DFT results

Calculations on Cd₂(BO₃)F in Pnma with r2SCAN yield a unit cell volume (Z = 4) of 346.4 Å³ and a volume per atom of 12.37 Å³.